DFT results

TiNiSb [F-43m]
functional: LDA
formation energy from the elements: -0.58 eV/atom

Tl2AgScCl6 [C2/m]
functional: r2SCAN+rVV10
formation energy from the elements: -1.65 eV/atom